Within SevenNet-l3i5 (machine-learned potential), NbRu2Fe intermetallic [P4/mmm, No. 123] is found to have a unit cell volume of 58.10 Å³ and a number of formula units Z of 1.
Within PET-OMat-S (machine-learned potential), ruthenium nickel silicide (RuNiSi4) [P4/mmm, No. 123] is found to have a unit cell volume of 85.74 Å³ and a number of atoms in the cell of 6.
NiRu intermetallic [Pm-3m, No. 221] was studied in PBEsol, where its volume of the conventional unit cell (Z = 1) equals 23.85 Å³ and its volume per atom equals 11.92 Å³.
manganese ruthenium oxide (MnRuO3) [R3c, No. 161] was studied in CHGNet 0.3.0 (machine-learned potential), where its unit cell volume (hexagonal axes, 30 atoms) equals 331.3 Å³.
Within r2SCAN, BaLa2ZnS5 [I4/mcm] is found to have a unit cell volume (Z = 4) of 877.0 Å³.
Within PBEsol, strontium lead titanium oxide (Sr2PbTiO6) [P4mm, No. 99] is found to have a unit-cell volume of 140.6 Å³ and a number of formula units Z of 1.
Within PBEsol, Y2SSe2 [Immm] is found to have a unit cell volume of 268.4 Å³ and a number of formula units Z of 2.
LaTeO4F [C2/m] was studied in HSE06, where its unit cell volume equals 525.9 Å³ and its number of formula units Z equals 4.